{"compound": "Hf3Co3GeSi2", "space_group": "P-6", "method": "r²SCAN", "unit cell volume (Z = 1) [Å³]": 129.4}
{"compound": "2H-tungsten diselenide", "method": "GGA-PBEsol", "unit cell volume [Å³]": 122.6, "number of formula units Z": 2}
{"compound": "MnZn3", "space_group": "P63/mmc", "method": "MACE-MPA-0 (machine-learned potential)", "unit cell volume (8 atoms) [Å³]": 114.0, "volume per atom [Å³]": 14.24}
{"compound": "potassium lutetium tungstate", "space_group": "C2/c", "method": "LAK", "unit cell volume (Z = 4) [Å³]": 629.8}
{"compound": "MgGa2SnN4", "space_group": "Amm2", "method": "PET-OMAD-S (machine-learned potential)", "unit cell volume (16 atoms) [Å³]": 202.5}
{"compound": "Co5In3", "space_group": "Im-3m", "method": "GGA-PBEsol", "unit cell volume (16 atoms) [Å³]": 218.6}
{"compound": "rutile hafnium oxide", "method": "MACE-MPA-0 (machine-learned potential)", "unit cell volume [Å³]": 76.42, "number of atoms in the cell": 6, "volume per atom [Å³]": 12.74}
{"compound": "HfZrGe4Si2O16", "space_group": "C2/m", "method": "GGA-PBEsol", "unit cell volume [Å³]": 469.7, "number of formula units Z": 2}